Calculated properties

Formula; Space group; System; Method; Remark; Result
CsSi(P2O7)F; #4; -; r2SCAN meta-GGA; -; "per-atom electron population of the occupied O(2p) states 5.1; DOS-weighted average of E − E_VBM over occupied O 2p states -3.24 eV; per-atom electron population of the occupied F(2p) states 5.7; DOS-weighted average of E − E_VBM over occupied F 2p states -3.37 eV"
CoTe3; #14; -; r²SCAN+rVV10; -; "volumetric mass density 7.68 g/cc; E_compound − E_competing phases 41 meV/atom; cohesive energy 3.23 eV per atom; total density of states (TDOS) at EF 0.39 per eV per atom"
Cs2Ho2PaS6; #12; -; r²SCAN+rVV10; -; "nearest-neighbour Ho–S distance 2.74 Å; nearest-neighbour Pa–S distance 2.74 Å; nearest-neighbour Cs–S distance 3.49 Å"
HgMg3S3Te; #156; -; HSE06 hybrid DFT; doubtful: it includes the strain energy of another functional's geometry; ΔEf -1.04 eV per atom
Fe2Ir5; #71; -; PBEsol+DMFT; not the ground state; "highest long-lived on-site d-electron moment in the paramagnetic (PM) phase 1.115 μ_B; maximum equal-time d-shell moment 2.124 μ_B; mass enhancement factor 1.812"
BiCuTe; #62; -; r²SCAN+rVV10; -; average volume per atom 29.6 A^3/atom
Rh6In3Sn2B2; #189; -; r2SCAN meta-GGA; -; "stiffness matrix element C11 241 GPa; stiffness matrix element C12 114 GPa; stiffness matrix element C13 101 GPa; stiffness matrix element C33 343 GPa; stiffness matrix element C44 67.5 GPa"
Pb8Zn(BO3)6; #148; n-type conduction; r²SCAN with spin–orbit coupling; -; "thermoelectric power at 600 K and a carrier density of 1e+18 cm⁻³ -722 μV K⁻¹; thermoelectric power at 600 K and a carrier density of 1e+19 cm⁻³ -524 μV K⁻¹; thermoelectric power at 600 K and a carrier density of 1e+20 cm⁻³ -325 μV K⁻¹; thermoelectric power at 600 K and a carrier density of 1e+21 cm⁻³ -119 μV K⁻¹"
Na3Cm2(BO3)3; #38; -; r2SCAN meta-GGA; -; ΔEf -2.79 eV per atom
Y3RuGa3Ge2; P-62m; -; r2SCAN meta-GGA; -; average volume per atom 19.7 A^3/atom
MnRuIr2; #123; -; r2SCAN meta-GGA; -; ΔEf -0.17 eV per atom
HfSnS4; #10; absolute temperature 600 K; r²SCAN+rVV10; -; "median vg of heat-carrying phonons along the κ_max direction 2.6 km s⁻¹; median lifetime of heat-carrying phonons along the direction of highest thermal conductivity 5.1 ps"
HP-clinoenstatite magnesium metasilicate; -; hole transport; r²SCAN with spin–orbit coupling; -; "thermoelectric power at 300 K and a carrier density of 1e+18 cm⁻³ 708 μV K⁻¹; thermoelectric power at 300 K and a carrier density of 1e+19 cm⁻³ 510 μV K⁻¹; thermoelectric power at 300 K and a carrier density of 1e+20 cm⁻³ 315 μV K⁻¹; thermoelectric power at 300 K and a carrier density of 1e+21 cm⁻³ 140 μV K⁻¹"
ZrTiAs; #139; -; r2SCAN meta-GGA; -; "Fermi-level DOS projected onto Zr 4d orbitals (per eV per Zr atom) 0.40; Fermi-level DOS projected onto Ti 3d orbitals (per eV per Ti atom) 0.87; Fermi-level DOS projected onto As 4s orbitals (per eV per As atom) 0.004; Fermi-level DOS projected onto As 4p orbitals (per eV per As atom) 0.043"
La2CuFeO6; R-3; -; HSE06 hybrid DFT; -; "maximum absolute site-projected moment within Fe spheres 3.86 μ_B; maximum absolute site-projected moment within Cu spheres 1.00 μ_B"
BaRh2Sn; P63/mmc; -2% biaxial strain in the (10-10) plane; r2SCAN meta-GGA; -; average volume per atom 24.6 A^3/atom